Calculated properties

With DFT (r2SCAN), we obtain for tetragonal Pd<sub>12</sub>GeBi<sub>3</sub> (space group #123) a volume of the unit cell (16 atoms) of 266.4 Å³.

Calculations on trigonal Cs<sub>3</sub>Ca<sub>2</sub>HgF<sub>9</sub> (space group #164) with DFT (r2SCAN) yield a volume of the unit cell (Z = 1) of 280.5 Å³.

With MACE-MPA-0 (machine-learned potential), we obtain for orthorhombic TlAlPAs (space group #25) a volume of the unit cell of 203.2 Å³ and a number of formula units Z of 2.

Calculations on rhombohedral SrTaSb<sub>2</sub> (space group #166) with mBEEF yield a volume of the unit cell (hexagonal axes, 12 atoms) of 330.1 Å³ and a volume per atom of 27.51 Å³.

With DFT-PBEsol, we obtain for ordered Hf<sub>0.5</sub>Zr<sub>0.5</sub>O<sub>2</sub> (space group #88) a volume of the unit cell of 262.7 Å³ and a number of atoms in the cell of 24.

Calculations on trigonal NbW<sub>2</sub> (space group #164) with DFT-PBE yield a volume of the unit cell of 50.01 Å³ and a number of atoms in the cell of 3.

With PBEsol+D3, we obtain for tetragonal ZnSnO<sub>2</sub> (space group #99) a volume of the unit cell of 62.37 Å³ and a number of atoms in the cell of 4.

Calculations on tetragonal Mg<sub>3</sub>Cu<sub>4</sub>Al (space group #139) with PET-MAD-S 1.6 (machine-learned potential) yield a volume of the unit cell (16 atoms) of 231.3 Å³ and a volume per atom of 14.46 Å³.